{"compound": "Fm-3m AgCl(100) on P-3m1 La2O2S(01-11)", "method": "r2SCAN+rVV10", "work of separation [J m-2]": 0.958, "minimum distance across the interface d_min [Å]": 2.35, "dipole-induced potential shift at the interface [eV]": 1.15}
{"compound": "As3S2", "space_group": "C2/m", "method": "rev-vdW-DF2", "volume [Å³/atom]": 20}
{"compound": "L12 Rh3Ta", "method": "r2SCAN", "ε′(633 nm)": 26, "ε″(633 nm)": 37}
{"compound": "CoW", "space_group": "No. 194", "method": "r2SCAN", "nearest-neighbour spacing d(Co–Co) [Å]": 2.29, "minimum W–Co interatomic distance [Å]": 2.42, "nearest-neighbour spacing d(W–W) [Å]": 2.71}
{"compound": "Sn2Sc5Sb", "space_group": "No. 140", "method": "r2SCAN", "N(EF) [per eV per atom]": 0.79}
{"compound": "ZnMnGa4S8", "space_group": "P-4", "method": "r2SCAN", "rigidity modulus [GPa]": 27.9, "modulus of elasticity [GPa]": 70.2, "Poisson's coefficient ν": 0.26, "ρ_calc [g/cc]": 3.64, "bulk modulus B [GPa]": 47.6, "universal elastic anisotropy index": 0.94}
{"compound": "hexagonal Pd2Ge", "system": "n-type carriers", "method": "HSE06+SOC", "600 K Seebeck coefficient when doped to 1e+18 carriers per cubic centimeter [uV/K]": 5, "600 K Seebeck coefficient when doped to 1e+19 carriers per cubic centimeter [uV/K]": 5, "600 K Seebeck coefficient when doped to 1e+20 carriers per cubic centimeter [uV/K]": 5, "600 K Seebeck coefficient when doped to 1e+21 carriers per cubic centimeter [uV/K]": 4}
{"compound": "TaWS3Se", "space_group": "Pm", "system": "sheet, 1 layer", "method": "rVV10", "cleaving energy [J m-2]": 0.5}
{"compound": "HfCoBr6", "space_group": "No. 163", "method": "r2SCAN+U+rVV10", "energy above the ground-state hull [meV atom⁻¹]": 0.0, "ρ_calc [g/cc]": 5.19, "formation energy per atom including spin-orbit coupling [eV atom⁻¹]": -1.237}
{"compound": "Mn3AlAs3", "space_group": "Cm", "method": "r2SCAN+rVV10", "theoretical smallest valence-to-conduction band separation at the same k-point [eV]": 0.97}
{"compound": "Mn2FrP6O18", "space_group": "No. 12", "method": "r2SCAN+U", "minimum P–O interatomic distance [Å]": 1.49, "minimum Mn–O interatomic distance [Å]": 2.02, "minimum Fr–O interatomic distance [Å]": 3.39}
{"compound": "NbO5As", "space_group": "No. 85", "system": "n-type carriers", "method": "r2SCAN+SOC", "900 K Seebeck coefficient when doped to 1e+18 carriers per cubic centimeter [uV/K]": -664, "900 K Seebeck coefficient when doped to 1e+19 carriers per cubic centimeter [uV/K]": -466, "900 K Seebeck coefficient when doped to 1e+20 carriers per cubic centimeter [uV/K]": -271, "900 K Seebeck coefficient when doped to 1e+21 carriers per cubic centimeter [uV/K]": -94}
{"compound": "Se2S", "space_group": "No. 1", "system": "n-type carriers", "method": "r2SCAN+SOC", "300 K Seebeck coefficient when doped to 1e+18 carriers per cubic centimeter [uV/K]": -472, "300 K Seebeck coefficient when doped to 1e+19 carriers per cubic centimeter [uV/K]": -281, "300 K Seebeck coefficient when doped to 1e+20 carriers per cubic centimeter [uV/K]": -119, "300 K Seebeck coefficient when doped to 1e+21 carriers per cubic centimeter [uV/K]": -28}
{"compound": "NbMnCd2O6", "space_group": "No. 12", "method": "r2SCAN+U", "me* along c [m0]": 0.63, "effective mass of electrons along the crystallographic b axis [m0]": 0.64}
{"compound": "Ag2GeTe3", "space_group": "Cc", "method": "r2SCAN+rVV10", "Fermi-level density of states g(EF) in the presence of SOC [per eV per atom]": 0.003}
{"compound": "SrMgVP2O8", "space_group": "No. 2", "method": "r2SCAN+U", "bulk modulus K [GPa]": 81}